Calculated properties

Crystal & Symmetry & Case & Method & Isomer shift against CaSnO3 or SnO2 (Sn) [mm/s] & Quadrupole splitting (Sn) [mm/s] & Field gradient Vzz (Sn) [×10²¹ V/m²] & Field gradient's asymmetry (Sn) \\
\hline
RuZnSn & I4/mmm, #139 & 119Sn Mössbauer spectrum & r2SCAN & 1.68 & 0.26 & -3.12 & 0.00 \\
Rh6Ga5Sn & Cmmm, #65 & 119Sn Mössbauer spectrum & r2SCAN & 1.30 & 0.57 & -6.89 & 0.02 \\